We ran MACE-MPA-0 (machine-learned potential) on a neutral Ge vacancy in Ni5Ge2 [Cccm] (28-atom cell, Ni-rich) and found that its formation energy is 1.46 eV.

When the neutral point defect V<sub>N</sub> (next to 3 Ga, 1 In and 2 Sc) in ScInGaN<sub>3</sub> (scandium indium gallium nitride) [C2/m] (24-atom supercell, referenced to the pure elements) is calculated with DFT-LDA (remark: doubtful: it includes the strain energy of another functional's geometry), the formation energy is 2.75 eV.

We ran r²SCAN+U on CrWO4 [Cmmm] and found that its elastic compliance S<sub>11</sub> at 0 K is 2.01 1/TPa, its elastic compliance S<sub>22</sub> at 0 K is 2.77 1/TPa, its elastic compliance S<sub>33</sub> at 0 K is 2.66 1/TPa, its elastic compliance S<sub>12</sub> at 0 K is 0.13 1/TPa, its elastic compliance S<sub>13</sub> at 0 K is -0.65 1/TPa and its elastic compliance S<sub>23</sub> at 0 K is -1.08 1/TPa.

We ran r²SCAN+rVV10 shifted to the HSE06 gap on IrK<sub>2</sub>Br<sub>4</sub>F<sub>2</sub> [C2/m] and found that its static refractive index n(0) is 1.99, its high-frequency dielectric constant ε<sub>∞</sub> is 3.96, its refractive index at 589 nm is 2.91, its long-wavelength refractive-index anisotropy is 0.438, its 589 nm birefringence is 2.361 and its direct absorption onset at α = 1 μm⁻¹ is 1.98 eV.

We ran GFN1-xTB (tight binding) on Si<sub>5</sub>C [Imm2] and found that its mean atomic volume is 17.8 Å3/atom.

We ran r²SCAN+U shifted to the HSE06 gap on SrMo(PO4)2 [P-1] and found that its static refractive index n(0) is 1.82, its high-frequency dielectric constant ε<sub>∞</sub> is 3.30, its refractive index at 589 nm is 1.88, its long-wavelength refractive-index anisotropy is 0.152, its 589 nm birefringence is 0.186 and its direct absorption onset at α = 1 μm⁻¹ is 2.51 eV.

When BaCuCrTe<sub>3</sub> (barium copper chromium telluride) [P2<sub>1</sub>/m] is calculated with r²SCAN+rVV10, the rms displacement u<sub>rms</sub> of Cr along [100] at T = 298 K is 0.098 Å, the rms displacement of Cr along the b axis at 298 K is 0.086 Å, the √⟨u_c²⟩ of Cr at 298 K is 0.099 Å, the rms displacement u<sub>rms</sub> of Te along [100] at T = 298 K is 0.109 Å, the rms displacement of Te along the b axis at 298 K is 0.095 Å and the √⟨u_c²⟩ of Te at 298 K is 0.101 Å.

When HgCdSe<sub>2</sub> (mercury cadmium selenide) [Cm] is calculated with HSE06 + spin-orbit coupling, the relaxation-time-normalized electrical conductivity of the undoped crystal along its most conductive axis at room temperature is 3.7e-05 ×10¹⁸ per Ω m s, the relaxation-time-normalized electrical conductivity of the undoped crystal along its most conductive axis at 600 K is 0.019 ×10¹⁸ per Ω m s, the relaxation-time-normalized electrical conductivity of the undoped crystal along its most conductive axis at 900 K is 0.20 ×10¹⁸ per Ω m s, the undoped electrical conductivity over relaxation time along the second principal axis at room temperature is 3.5e-05 ×10¹⁸ per Ω m s, the undoped electrical conductivity over relaxation time along the second principal axis at 600 K is 0.019 ×10¹⁸ per Ω m s and the undoped electrical conductivity over relaxation time along the second principal axis at 900 K is 0.19 ×10¹⁸ per Ω m s.

When the Si 2p core level of manganese metasilicate clinopyroxene (reference: silicon, in space group 227) is calculated with r2SCAN meta-GGA, the BE relative to the VBM is 101.77 eV, the core-electron binding energy shift (ΔCEBE) is 2.98 eV, the ΔBE (initial-state contribution) is 0.84 eV and the screening correction to the initial-state core-level shift is 2.14 eV.

When the Mg-Ga compound Mg<sub>2</sub>Ga [P4/nmm] (in the unit cell of Mg<sub>2</sub>Si) is calculated with WC, the computed energy gap is 0.00 eV.

When the (110) facet of Ir-Co-Cu-Al compound IrCoCuAl [F-43m] (film 6.2 angstroms in thickness) is calculated with r2SCAN meta-GGA, the DOS within ~0.2 eV of E<sub>F</sub> is 0.551 states/eV per atom, the DOS spin polarization near E<sub>F</sub> is -36.21 % and the maximum site-projected spin moment is 1.828 Bohr magnetons.

When the (11-20) facet of TiVC<sub>2</sub> (titanium vanadium carbide) [P6<sub>3</sub>/mmc] (film 7.4 angstroms in thickness) is calculated with WC, the computed energy gap is 0.00 eV.

We ran HSE06 hybrid DFT on Mg<sub>3</sub>WO<sub>6</sub> (magnesium tungsten oxide) [R-3] and found that its ω<sub>max</sub>(Γ) in HSE06 without LO-TO splitting is 878 cm-1, its band strength A of the most intense infrared absorption with the HSE06 hybrid functional is 2191 km/mol per formula unit, its volume-normalised total infrared band strength at the HSE06 level is 88.98 km/mol per Å³ and its fraction of the total IR intensity in the strongest line (HSE06) is 23 %.

When As<sub>2</sub>O<sub>2</sub>Cl<sub>6</sub> [P2<sub>1</sub>/c] is calculated with r²SCAN+rVV10, the per-axis rms displacement of As atoms from equilibrium at 0 K is 0.045 Å, the per-axis rms displacement of O atoms from equilibrium at 0 K is 0.065 Å and the per-axis rms displacement of Cl atoms from equilibrium at 0 K is 0.070 Å.

When ScZr2Ru5B2 [P4/mbm] is calculated with r2SCAN meta-GGA, the absolute value of eQV_zz/h at the zirconium nucleus is 22.7 MHz, the highest Zr NQR frequency is 6.76 MHz, the electric field gradient V<sub>zz</sub> at B is 0.16 ×10²¹ V/m², the EFG asymmetry parameter η at the B site is 0.43, the absolute value of eQV_zz/h at the boron nucleus is 0.157 MHz and the highest B NQR frequency is 0.081 MHz.

When KPuO<sub>5</sub>P [C2/c] is calculated with r²SCAN+U, the energy above the ground-state hull is 25 meV/atom and the ρ is 5.33 g cm⁻³.